Compound  Space group  Theory  Second-order elastic constant C44 [GPa]  Second-order elastic constant C55 [GPa]  Second-order elastic constant C66 [GPa]
O7 Se1 Te2  Pmn21  r2SCAN+rVV10  31.7  22.7  24.4